With r2SCAN+rVV10, we obtain for a random alloy of Ti3Te2Se2 [C2/m] an average Ti–Te bond length of 2.80 angstrom and an average Ti–Se bond length of 2.66 angstrom.
With r2SCAN meta-GGA, we obtain for a random alloy of Mn0.5Co0.5Pt3 [Pm-3m] an average Mn–Pt bond length of 2.76 angstrom and an average Co–Pt bond length of 2.74 angstrom.
With r2SCAN+rVV10, we obtain for a disordered solid solution of SnS1−xSex (x = 0.5) [Pnma] an average Sn–S bond length of 2.64 angstrom and an average Sn–Se bond length of 2.76 angstrom.
With r2SCAN+rVV10, we obtain for a disordered solid solution of La2Sb0.25Bi0.75 [I4/mmm] an average La–Sb bond length of 3.39 angstrom and an average La–Bi bond length of 3.42 angstrom.
With r2SCAN+rVV10, we obtain for a disordered solid solution of SbxBi1−xTe (x = 0.75) [P-3m1] an average NN distance d(Sb–Sb) of 2.91 angstrom, an average Sb–Bi bond length of 2.98 angstrom, an average Sb–Te bond length of 3.09 angstrom, an average NN distance d(Bi–Bi) of 3.06 angstrom and an average Bi–Te bond length of 3.14 angstrom.
Calculations on a random alloy of LaTi0.875Ga0.125O3 [Pnma] with r2SCAN+U yield an average Ti–O bond length of 2.05 angstrom and an average Ga–O bond length of 2.00 angstrom.
With r2SCAN meta-GGA, we obtain for a disordered solid solution of (InxAl1−x)2O3 (x = 0.75) [R-3c] an average In–O bond length of 2.18 angstrom and an average Al–O bond length of 2.00 angstrom.
With r2SCAN+rVV10, we obtain for a disordered solid solution of AgIn(Se1−xSx)2 (x = 0.25) [I-42d] an average Ag–Se bond length of 2.65 angstrom, an average Ag–S bond length of 2.52 angstrom, an average In–Se bond length of 2.59 angstrom and an average In–S bond length of 2.49 angstrom.
With r2SCAN meta-GGA, we obtain for a random alloy of Ta2.625Ru0.375N5 [Cmcm] an average Ta–N bond length of 2.09 angstrom and an average Ru–N bond length of 2.07 angstrom.
With r2SCAN meta-GGA, we obtain for a disordered solid solution of Ba(YxLa1−x)2PdO5 (x = 0.75) [P4/mbm] an average Y–O bond length of 2.42 angstrom and an average La–O bond length of 2.52 angstrom.
With r2SCAN+rVV10, we obtain for a disordered solid solution of CdxZn1−xGeAs2 (x = 0.375) [I-42d] an average Cd–As bond length of 2.60 angstrom and an average Zn–As bond length of 2.46 angstrom.
Calculations on a disordered solid solution of Cu2.25Ag0.75AsS4 [Pmn21] with r2SCAN meta-GGA yield an average Cu–S bond length of 2.30 angstrom and an average Ag–S bond length of 2.50 angstrom.
Calculations on a disordered solid solution of Sr3VRuO7 [I4/mmm] with r2SCAN+U yield an average V–O bond length of 1.93 angstrom and an average Ru–O bond length of 1.97 angstrom.